First-principles data

At the EAM (force field) level, TaMo₄ in Fmmm shows a conventional cell volume of 320.3 Å³, a number of atoms in the cell of 20 and a volume per atom of 16.01 Å³. According to SevenNet-0 (machine-learned potential), W₂MoSi₆ in C222 has a unit cell volume of 245.1 Å³, a number of formula units Z of 2 and a volume per atom of 13.62 Å³. At the HSE06 level, Mn2Al3Ga3 in C222 (remark: doubtful) shows a volume of the conventional unit cell of 257.5 Å³, a number of formula units Z of 2 and a volume per atom of 16.09 Å³. According to r²SCAN+rVV10, Ca₅Sn₂Te₂ in Cmce has a unit cell volume of 1090 Å³, a number of atoms in the cell of 36 and a volume per atom of 30.27 Å³. At the PBEsol level, CoNi₃Ge₄ in Pm shows a unit-cell volume (Z = 1) of 104.2 Å³. At the AM05 level, B1 AlN shows a unit cell volume of 66.05 Å³, a number of formula units Z of 4 and a volume per atom of 8.256 Å³. At the PBE level, Hg₃Zn₃Se₃TeS₂ in P31m shows a volume of the conventional unit cell of 319.0 Å³ and a number of formula units Z of 1. According to MS2, Ta₂WTi in Fm3̄m has a unit cell volume of 267.2 Å³ and a number of formula units Z of 4. At the PET-OMat-S (machine-learned potential) level, Nb₄PdPt₃Ge₄ in Pm shows a conventional cell volume of 195.2 Å³ and a number of formula units Z of 1. According to PBEsol, TaMo₆ in R3̄m has a cell volume (hexagonal axes) of 327.9 Å³ and a number of atoms in the cell of 21. At the PET-OMAD-S (machine-learned potential) level, NaMgAs in P4/nmm shows a unit cell volume (6 atoms) of 136.7 Å³. According to r²SCAN, CuRh5S8 in F-43m has a unit cell volume (Z = 4) of 949.8 Å³. At the r²SCAN level, LiLa₄PdO₈ in Cmmm shows a unit cell volume of 408.5 Å³ and a number of atoms in the cell of 28. At the r²SCAN level, bcc SF6 in Im-3m shows a unit cell volume (14 atoms) of 202.6 Å³ and a volume per atom of 14.47 Å³. According to PBEsol, La₃HoO₄Te₂ in Amm2 has a conventional cell volume (20 atoms) of 416.0 Å³. At the r²SCAN+U level, RuVO2F6 in Pc shows a cell volume (Z = 2) of 255.0 Å³.